Calculated properties

r2SCAN+rVV10 gives RuAl(110) with a trigonal SiO2(10-10) overlayer (remark: this method missed its lab check) an electronic permittivity of the film along the normal of 2.43.
r2SCAN+rVV10 predicts that Ir(110) with a La2Hf2O7(110) overlayer (remark: this method missed its lab check) has an electronic permittivity of the film along the normal of 4.33.